DFT results

## Ag2 Co1 S3 Zn1 (P1, no. 1)
r2SCAN+rVV10 results
unit cell volume (70 atoms): 1162 Å³

## Al1 Ga1 Sb2 (R3m, no. 160)
PBE+D3(BJ) results
unit cell volume (hexagonal axes): 349.8 Å³
number of atoms in the cell: 12

## Br4 Cs1 In3 (Cmmm, no. 65)
DFT-r2SCAN results
unit cell volume: 631.9 Å³
number of formula units Z: 2

## Al2 Bi1 Ir1 O8 (Cmmm, no. 65)
DFT-r2SCAN results
unit cell volume: 253.7 Å³
number of atoms in the cell: 24
volume per atom: 10.57 Å³

## Ag2 Co1 S4 Sn1 (I-4, no. 82)
DFT-r2SCAN results
unit cell volume (16 atoms): 360.5 Å³

## Na1 Nb1 O6 Rh2 (P1, no. 1)
DFT-r2SCAN results
unit cell volume (Z = 8): 895.2 Å³

## Ag1 Al1 Cu1 Rh1 (F-43m, no. 216)
SevenNet-0 (machine-learned potential) results
unit cell volume (Z = 4): 232.3 Å³
volume per atom: 14.52 Å³

## Mg3 Pb2 Ra1 (C2/m, no. 12)
DFT-r2SCAN results
unit cell volume: 746.9 Å³
number of formula units Z: 4